DFT results

| Compound | Symmetry | Functional | Remark | Result |
|---|---|---|---|---|
| ZnGa₂Te₂S₂ | P1, #1 | r2SCAN with spin–orbit coupling | - | Seebeck coefficient along the maximum-conductivity direction at zero doping and T = 900 K -307 uV/K; thermoelectric power of the undoped crystal along its second-best conducting axis at 900 K -732 uV/K; undoped Seebeck coefficient along the third-best conducting direction at 900 K -924 uV/K |
| MgTa₂N₄ | Cmcm, #63 | r2SCAN with spin–orbit coupling | The undoped crystal's own electrons and holes change the coefficient by 10 μV/K or more up to 10¹⁸ per cm³ at 900 K, and the second set's often at heavier doping and lower temperature too. Those values hang on the gap, and on giving electrons and holes the same relaxation time. r2SCAN usually makes a gap too narrow. HSE06 gives these bands a gap of 1.29 eV | intrinsic Saa(600 K) -181 uV/K; intrinsic Saa(900 K) -242 uV/K; undoped b-axis Seebeck coefficient at 600 K 208 uV/K; undoped b-axis Seebeck coefficient at 900 K 72 uV/K; undoped c-axis Seebeck coefficient at 600 K 318 uV/K; undoped c-axis Seebeck coefficient at 900 K 249 uV/K |
| In4SeS5 | Pmmn | r2SCAN with spin–orbit coupling | The undoped crystal's own electrons and holes change the coefficient by 10 μV/K or more up to 10¹⁹ per cm³ at 900 K, and the second set's often at heavier doping and lower temperature too. Those values hang on the gap, and on giving electrons and holes the same relaxation time. r2SCAN usually makes a gap too narrow. HSE06 gives these bands a gap of 1.27 eV | intrinsic thermopower at 600 K -537 uV/K; intrinsic thermopower at 900 K -374 uV/K |
| BiGaO2S | P4mm | r2SCAN with spin–orbit coupling | - | intrinsic thermopower at 900 K -477 uV/K |
| Cu₂HgSiSe₄ | Pmn2₁, #31 | r2SCAN with spin–orbit coupling | The undoped crystal's own electrons and holes change the coefficient by 10 μV/K or more up to 10¹⁹ per cm³ at 600 K and up to 10²⁰ at 900 K, and the second set's often at heavier doping and lower temperature too. Those values, of which some even have their sign reversed, hang on the gap, and on giving electrons and holes the same relaxation time. r2SCAN usually makes a gap too narrow. HSE06 gives these bands a gap of 1.01 eV | intrinsic Saa(300 K) -307 uV/K; intrinsic Saa(600 K) -170 uV/K; intrinsic Saa(900 K) -131 uV/K; undoped b-axis Seebeck coefficient at 300 K -432 uV/K; undoped b-axis Seebeck coefficient at 600 K -223 uV/K; undoped b-axis Seebeck coefficient at 900 K -158 uV/K |
| AlTaS4 | P2/m | HSE06 with spin–orbit coupling | - | undoped Seebeck coefficient along the third-best conducting direction at 300 K -221 uV/K; undoped Seebeck coefficient along the third-best conducting direction at 600 K 157 uV/K; undoped Seebeck coefficient along the third-best conducting direction at 900 K 274 uV/K |
| ordered Mg₀.₂₅Hg₀.₅Cd₀.₂₅Te | I4̄2m, #121 | HSE06 with spin–orbit coupling | - | intrinsic Saa(600 K) -509 uV/K; intrinsic Saa(900 K) -331 uV/K; undoped c-axis Seebeck coefficient at 600 K -496 uV/K; undoped c-axis Seebeck coefficient at 900 K -322 uV/K |
| Ca₃Cu₂Zn₂As₄ | P3̄m1, #164 | r2SCAN with spin–orbit coupling | The undoped crystal's own electrons and holes change the coefficient by 10 μV/K or more up to 10¹⁸ per cm³ at 300 K, up to 10¹⁹ at 600 K and up to 10²⁰ at 900 K, and the second set's often at heavier doping and lower temperature too. Those values hang on the gap, and on giving electrons and holes the same relaxation time. r2SCAN usually makes a gap too narrow. HSE06 gives these bands a gap of 0.61 eV | intrinsic Saa(300 K) -63 uV/K; intrinsic Saa(600 K) 25 uV/K; intrinsic Saa(900 K) 42 uV/K; undoped c-axis Seebeck coefficient at 300 K 97 uV/K; undoped c-axis Seebeck coefficient at 600 K -279 uV/K; undoped c-axis Seebeck coefficient at 900 K -316 uV/K |
| SrIr₂B₂ | Fddd, #70 | HSE06 with spin–orbit coupling | - | undoped c-axis Seebeck coefficient at 300 K 36 uV/K; undoped c-axis Seebeck coefficient at 600 K 71 uV/K; undoped c-axis Seebeck coefficient at 900 K 94 uV/K |
| La₅AgS₈ | I4̄, #82 | r2SCAN with spin–orbit coupling | - | intrinsic Saa(900 K) 54 uV/K; undoped c-axis Seebeck coefficient at 900 K -1134 uV/K |
| Cu₂BeSnS₄ | I4̄2m, #121 | r2SCAN with spin–orbit coupling | The undoped crystal's own electrons and holes change the coefficient by 10 μV/K or more up to 10¹⁹ per cm³ at 600 K and up to 10²⁰ at 900 K, and the second set's often at heavier doping and lower temperature too. Those values, of which some even have their sign reversed, hang on the gap, and on giving electrons and holes the same relaxation time. r2SCAN usually makes a gap too narrow. HSE06 gives these bands a gap of 1.16 eV | intrinsic thermopower at 300 K -319 uV/K; intrinsic thermopower at 600 K -170 uV/K; intrinsic thermopower at 900 K -129 uV/K |
| Bi2MgO6 | P42/mnm | HSE06 with spin–orbit coupling | - | intrinsic thermopower at 600 K -751 uV/K; intrinsic thermopower at 900 K -529 uV/K |
| Ba₃SiO | Imma, #74 | r2SCAN with spin–orbit coupling | The undoped crystal's own electrons and holes change the coefficient by 10 μV/K or more up to 10¹⁸ per cm³ at 300 K, up to 10¹⁹ at 600 K and up to 10²⁰ at 900 K, and the second set's often at heavier doping and lower temperature too. Those values hang on the gap, and on giving electrons and holes the same relaxation time. r2SCAN usually makes a gap too narrow. HSE06 gives these bands a gap of 0.34 eV | undoped c-axis Seebeck coefficient at 300 K 279 uV/K; undoped c-axis Seebeck coefficient at 600 K 116 uV/K; undoped c-axis Seebeck coefficient at 900 K 60 uV/K |
| ordered AlSb₀.₅As₀.₅ | I4̄2d, #122 | HSE06 with spin–orbit coupling | - | intrinsic thermopower at 900 K -228 uV/K |
| CoAuSe₂ | R3̄m, #166 | r2SCAN with spin–orbit coupling | The undoped crystal's own electrons and holes change the coefficient by 10 μV/K or more up to 10²⁰ per cm³ at 300 K, up to 10²⁰ at 600 K and up to 10²¹ at 900 K, and the second set's often at heavier doping and lower temperature too. Those values, of which some even have their sign reversed, hang on the overlap, and on giving electrons and holes the same relaxation time. r2SCAN can close a real gap. HSE06 gives these bands a gap of 0.36 eV | intrinsic Saa(300 K) -59 uV/K; intrinsic Saa(600 K) -75 uV/K; intrinsic Saa(900 K) -81 uV/K; undoped c-axis Seebeck coefficient at 300 K -78 uV/K; undoped c-axis Seebeck coefficient at 600 K -103 uV/K; undoped c-axis Seebeck coefficient at 900 K -115 uV/K |
| Cu₃AsSe₃S | Cm, #8 | r2SCAN with spin–orbit coupling | The undoped crystal's own electrons and holes change the coefficient by 10 μV/K or more up to 10²¹ per cm³ at 300 K, up to 10²¹ at 600 K and up to 10²¹ at 900 K, and the second set's often at heavier doping and lower temperature too. Those values hang on the overlap, and on giving electrons and holes the same relaxation time. r2SCAN can close a real gap. HSE06 gives these bands no gap | Seebeck coefficient along the maximum-conductivity direction at zero doping and T = 300 K 21 uV/K; Seebeck coefficient along the maximum-conductivity direction at zero doping and T = 600 K 32 uV/K; Seebeck coefficient along the maximum-conductivity direction at zero doping and T = 900 K 37 uV/K; thermoelectric power of the undoped crystal along its second-best conducting axis at 300 K 16 uV/K; thermoelectric power of the undoped crystal along its second-best conducting axis at 600 K 21 uV/K; thermoelectric power of the undoped crystal along its second-best conducting axis at 900 K 25 uV/K |
| Hg₂GeSe₄ | I4̄, #82 | HSE06 with spin–orbit coupling | - | intrinsic thermopower at 600 K -696 uV/K; intrinsic thermopower at 900 K -462 uV/K |
| WMo3Te2Se6 | P3m1 | HSE06 with spin–orbit coupling | - | intrinsic Saa(600 K) -175 uV/K; intrinsic Saa(900 K) -161 uV/K |
| Sr₂CaP₂ | Cmc2₁, #36 | r2SCAN with spin–orbit coupling | - | intrinsic Saa(900 K) -366 uV/K; undoped b-axis Seebeck coefficient at 900 K -729 uV/K; undoped c-axis Seebeck coefficient at 900 K -527 uV/K |
| MgNb₄O₁₀ | P1, #1 | HSE06 with spin–orbit coupling | - | Seebeck coefficient along the maximum-conductivity direction at zero doping and T = 600 K -308 uV/K; Seebeck coefficient along the maximum-conductivity direction at zero doping and T = 900 K -681 uV/K; thermoelectric power of the undoped crystal along its second-best conducting axis at 600 K -852 uV/K; thermoelectric power of the undoped crystal along its second-best conducting axis at 900 K -180 uV/K; undoped Seebeck coefficient along the third-best conducting direction at 900 K -116 uV/K |
| ordered GeTe₀.₈₇₅Se₀.₁₂₅ | R3m, #160 | r2SCAN with spin–orbit coupling | The undoped crystal's own electrons and holes change the coefficient by 10 μV/K or more up to 10¹⁸ per cm³ at 600 K and up to 10¹⁹ at 900 K, and the second set's often at heavier doping and lower temperature too. Those values hang on the gap, and on giving electrons and holes the same relaxation time. r2SCAN usually makes a gap too narrow. HSE06 gives these bands a gap of 0.52 eV | intrinsic thermopower at 300 K 70 uV/K; intrinsic thermopower at 600 K 119 uV/K; intrinsic thermopower at 900 K 100 uV/K |
| Sc₃OsC₄ | C2/m, #12 | r2SCAN with spin–orbit coupling | The undoped crystal's own electrons and holes change the coefficient by 10 μV/K or more up to 10²¹ per cm³ at 300 K, up to 10²¹ at 600 K and up to 10²¹ at 900 K, and the second set's often at heavier doping and lower temperature too. Those values hang on the overlap, and on giving electrons and holes the same relaxation time. r2SCAN can close a real gap. HSE06 gives these bands no gap | undoped Seebeck coefficient along the third-best conducting direction at 300 K 30 uV/K; undoped Seebeck coefficient along the third-best conducting direction at 600 K 37 uV/K; undoped Seebeck coefficient along the third-best conducting direction at 900 K 37 uV/K |
| GeIr₂Se₅ | P2/m, #10 | r2SCAN with spin–orbit coupling | The undoped crystal's own electrons and holes change the coefficient by 10 μV/K or more up to 10¹⁸ per cm³ at 600 K and up to 10¹⁹ at 900 K, and the second set's often at heavier doping and lower temperature too. Those values, of which some even have their sign reversed, hang on the gap, and on giving electrons and holes the same relaxation time. r2SCAN usually makes a gap too narrow. HSE06 gives these bands a gap of 1.30 eV | Seebeck coefficient along the maximum-conductivity direction at zero doping and T = 600 K -296 uV/K; Seebeck coefficient along the maximum-conductivity direction at zero doping and T = 900 K -223 uV/K; thermoelectric power of the undoped crystal along its second-best conducting axis at 600 K -468 uV/K; thermoelectric power of the undoped crystal along its second-best conducting axis at 900 K -305 uV/K; undoped Seebeck coefficient along the third-best conducting direction at 600 K 604 uV/K; undoped Seebeck coefficient along the third-best conducting direction at 900 K 415 uV/K |
| KPd₂O₃ | R3̄m, #166 | r2SCAN with spin–orbit coupling | The undoped crystal's own electrons and holes change the coefficient by 10 μV/K or more up to 10¹⁹ per cm³ at 600 K and up to 10²⁰ at 900 K, and the second set's often at heavier doping and lower temperature too. Those values hang on the gap, and on giving electrons and holes the same relaxation time. r2SCAN usually makes a gap too narrow. HSE06 gives these bands a gap of 1.71 eV | intrinsic thermopower at 300 K 384 uV/K; intrinsic thermopower at 600 K 177 uV/K; intrinsic thermopower at 900 K 133 uV/K |
| Ag2HgSiSeS3 | Cm | r2SCAN with spin–orbit coupling | The undoped crystal's own electrons and holes change the coefficient by 10 μV/K or more up to 10¹⁸ per cm³ at 600 K and up to 10¹⁹ at 900 K, and the second set's often at heavier doping and lower temperature too. Those values, of which some even have their sign reversed, hang on the gap, and on giving electrons and holes the same relaxation time. r2SCAN usually makes a gap too narrow. HSE06 gives these bands a gap of 1.33 eV | intrinsic thermopower at 600 K -383 uV/K; intrinsic thermopower at 900 K -272 uV/K |
| CuInZrSeS₂ | Cmcm, #63 | r2SCAN with spin–orbit coupling | The undoped crystal's own electrons and holes change the coefficient by 10 μV/K or more up to 10¹⁸ per cm³ at 600 K and up to 10¹⁹ at 900 K, and the second set's often at heavier doping and lower temperature too. Those values hang on the gap, and on giving electrons and holes the same relaxation time. r2SCAN usually makes a gap too narrow | undoped c-axis Seebeck coefficient at 300 K 684 uV/K; undoped c-axis Seebeck coefficient at 600 K 407 uV/K; undoped c-axis Seebeck coefficient at 900 K 288 uV/K |
| AgCdAlTe₃ | Cm, #8 | HSE06 with spin–orbit coupling | - | Seebeck coefficient along the maximum-conductivity direction at zero doping and T = 600 K -226 uV/K; Seebeck coefficient along the maximum-conductivity direction at zero doping and T = 900 K -183 uV/K; thermoelectric power of the undoped crystal along its second-best conducting axis at 600 K -694 uV/K; thermoelectric power of the undoped crystal along its second-best conducting axis at 900 K -429 uV/K; undoped Seebeck coefficient along the third-best conducting direction at 600 K -1059 uV/K; undoped Seebeck coefficient along the third-best conducting direction at 900 K -732 uV/K |
| TaRhSi | Pnma, #62 | HSE06 with spin–orbit coupling | - | intrinsic thermopower at 300 K 9 uV/K; intrinsic thermopower at 600 K 7 uV/K; intrinsic thermopower at 900 K 2 uV/K |
| BiSeI | Pnma | r2SCAN with spin–orbit coupling | The undoped crystal's own electrons and holes change the coefficient by 10 μV/K or more up to 10¹⁸ per cm³ at 900 K, and the second set's often at heavier doping and lower temperature too. Those values hang on the gap, and on giving electrons and holes the same relaxation time. r2SCAN usually makes a gap too narrow. HSE06 gives these bands a gap of 1.39 eV | intrinsic Saa(600 K) 145 uV/K; undoped b-axis Seebeck coefficient at 600 K -537 uV/K; undoped b-axis Seebeck coefficient at 900 K -386 uV/K |
| chalcopyrite magnesium germanium arsenide | - | HSE06 with spin–orbit coupling | - | intrinsic Saa(900 K) -429 uV/K; undoped c-axis Seebeck coefficient at 900 K -360 uV/K |
| Ba₂BiSbS₅ | Cmc2₁, #36 | HSE06 with spin–orbit coupling | - | intrinsic Saa(300 K) -84 uV/K; intrinsic Saa(600 K) -44 uV/K; intrinsic Saa(900 K) -51 uV/K; undoped b-axis Seebeck coefficient at 300 K -447 uV/K; undoped b-axis Seebeck coefficient at 600 K -295 uV/K; undoped b-axis Seebeck coefficient at 900 K -239 uV/K |
| stannite Cu₂CdSnTe₄ | - | r2SCAN with spin–orbit coupling | The undoped crystal's own electrons and holes change the coefficient by 10 μV/K or more up to 10¹⁹ per cm³ at 300 K, up to 10²⁰ at 600 K and up to 10²⁰ at 900 K, and the second set's often at heavier doping and lower temperature too. Those values, of which some even have their sign reversed, hang on the gap, and on giving electrons and holes the same relaxation time. r2SCAN usually makes a gap too narrow. HSE06 gives these bands a gap of 0.51 eV | intrinsic thermopower at 300 K -84 uV/K; intrinsic thermopower at 600 K -60 uV/K; intrinsic thermopower at 900 K -42 uV/K |